Ni2Pt2Ag5 [Immm] was studied in PBEsol+DMFT, where its electronic specific-heat coefficient γ equals 31.590 mJ/(mol K²). Within r2SCAN, a-Cu$_{31}$P$_{18}$Ta$_{19}$Zr$_{32}$ (remark: a learned potential made the glass) is found to have a density of states at the Fermi level of 0.61 per eV per atom and a bare band specific-heat coefficient γ$_b$ of 1.7 ×10⁻⁴ k_B/K per atom. Within r2SCAN, GaAgSc [P$\bar{6}$m2] is found to have an E$_{hull}$ of 7 meV per atom, a cohesive energy of the solid of 3.71 eV atom⁻¹, a density of states at the Fermi level of 0.58 per eV per atom, a Sommerfeld constant without mass enhancement of 4.11 mJ/(mol K²) and a ρ$_{calc}$ of 6.71 g cm⁻³. Pt$_2$MgBa$_3$O$_9$ [P6$_3$/mmc] was studied in r2SCAN, where its E$_{hull}$ equals 0.0 meV per atom, its cohesive energy of the solid equals 4.97 eV atom⁻¹, its density of states at the Fermi level equals 0.40 per eV per atom, its Sommerfeld constant without mass enhancement equals 14.2 mJ/(mol K²), its ρ$_{calc}$ equals 7.76 g cm⁻³ and its heat of formation with spin-orbit effects included equals -2.012 eV atom⁻¹. ZrRhGa [P-62m] was studied in PBEsol+DMFT, where its electronic specific-heat coefficient γ equals 5.046 mJ/(mol K²). monoclinic CuF$_2$ was studied in r2SCAN, where its entropy of lattice vibrations at 50 K equals 5.4 J/(mol K), its entropy of lattice vibrations at 100 K equals 20.1 J/(mol K), its entropy of lattice vibrations at 200 K equals 50.1 J/(mol K), its entropy of lattice vibrations at 298 K equals 73.8 J/(mol K), its entropy of lattice vibrations at 600 K equals 121.5 J/(mol K) and its entropy of lattice vibrations at 1000 K equals 158.7 J/(mol K). As measured, it has a standard entropy of 77 J/(mol K). Within r2SCAN, BaLaB12 [P4/mmm] is found to have an E$_{hull}$ of 0.0 meV per atom, a cohesive energy of the solid of 6.30 eV atom⁻¹, a density of states at the Fermi level of 0.08 per eV per atom, a Sommerfeld constant without mass enhancement of 2.7 mJ/(mol K²) and a ρ$_{calc}$ of 4.53 g cm⁻³. amorphous Ti59La41 oxide was studied in r2SCAN+rVV10 (remark: a learned potential made the glass), where its S$_{vib}$(300 K) equals 2.48 k_B per atom and its zero-point energy equals 66.2 meV per atom. Within r2SCAN, PtMoZrHf [F$\bar{4}$3m] is found to have an E$_{hull}$ of 51 meV per atom, a cohesive energy of the solid of 6.47 eV atom⁻¹, a density of states at the Fermi level of 0.37 per eV per atom, a Sommerfeld constant without mass enhancement of 3.52 mJ/(mol K²), a ρ$_{calc}$ of 12.9 g cm⁻³ and a heat of formation with spin-orbit effects included of -0.632 eV atom⁻¹. GaMn$_{22}$C$_6$ [P$\bar{1}$] was studied in r2SCAN, where its E$_{hull}$ equals 87 meV per atom, its cohesive energy of the solid equals 4.13 eV atom⁻¹, its density of states at the Fermi level equals 0.59 per eV per atom, its Sommerfeld constant without mass enhancement equals 40.6 mJ/(mol K²) and its ρ$_{calc}$ equals 7.23 g cm⁻³. AuZnTi [I4mm] was studied in PBEsol+DMFT, where its electronic specific-heat coefficient γ equals 12.504 mJ/(mol K²). Within r2SCAN, MnHfB$_4$ [P6/mmm] is found to have an E$_{hull}$ of 30 meV per atom, a cohesive energy of the solid of 6.40 eV atom⁻¹, a density of states at the Fermi level of 0.12 per eV per atom, a Sommerfeld constant without mass enhancement of 1.74 mJ/(mol K²), a ρ$_{calc}$ of 8.64 g cm⁻³ and a heat of formation with spin-orbit effects included of -0.674 eV atom⁻¹. Within r2SCAN+rVV10, melt-quenched amorphous In$_{11}$Sb$_{34}$Te$_{55}$ (remark: a learned potential made the glass) is found to have a S$_{vib}$(300 K) of 6.01 k_B per atom and a zero-point energy of 17.1 meV per atom. Within r2SCAN+U+rVV10, quasi-harmonic to first order, at constant pressure, with the electrons' part, if any, Mn$_3$NaBr$_8$ [C2/m] is found to have a C$_p$(300 K) from r2SCAN+U of 301 J/(mol K). V$_2$WTaS$_8$ [Pmm2] (under biaxial strain of +2.4% in the (010) plane) was studied in PBEsol+DMFT, where its electronic specific-heat coefficient γ equals 34.15 mJ/(mol K²). Pd$_6$Ni$_2$Co [Fmmm] was studied in r2SCAN, where its E$_{hull}$ equals 4 meV per atom, its cohesive energy of the solid equals 4.31 eV atom⁻¹, its density of states at the Fermi level equals 0.79 per eV per atom, its Sommerfeld constant without mass enhancement equals 16.83 mJ/(mol K²) and its ρ$_{calc}$ equals 10.97 g cm⁻³.